First-principles data

[r²SCAN+rVV10] glassy germanium tantalum zirconium tellurium oxide (Ta/(Ge+Ta+Zr+Te) = 0.31, Zr/(Ge+Ta+Zr+Te) = 0.05, Te/(Ge+Ta+Zr+Te) = 0.05) (remark: a learned potential made the glass): dielectric constant (electronic part) = 3.44, static dielectric constant κ = 11.6
[r²SCAN+rVV10] glassy hafnium yttrium silicon oxide (Y/(Hf+Y+Si) = 0.33, Si/(Hf+Y+Si) = 0.19) (remark: a learned potential made the glass): dielectric constant (electronic part) = 3.77, static dielectric constant κ = 16.1
[r²SCAN+rVV10] glassy Se-Sb-As-Te (31 at.% Sb, 12 at.% As and 5 at.% Te, balance Se) (remark: a learned potential made the glass): dielectric constant (electronic part) = 10.8, static dielectric constant κ = 25.7
[r²SCAN+rVV10] glassy tantalum lutetium silicon oxide (Lu/(Ta+Lu+Si) = 0.22, Si/(Ta+Lu+Si) = 0.19) (remark: a learned potential made the glass): dielectric constant (electronic part) = 3.74, static dielectric constant κ = 14.7